At the PET-MAD-S 1.6 (machine-learned potential) level, Ga2YB2N5 (R3m) shows a unit cell volume (hexagonal axes) of 308.0 Å³, a number of atoms in the cell of 30 and a volume per atom of 10.27 Å³.
At the MACE-MPA-0 (machine-learned potential) level, Ca2CuO3 (Immm) shows a cell volume V of 154.9 Å³ and a number of formula units Z of 2.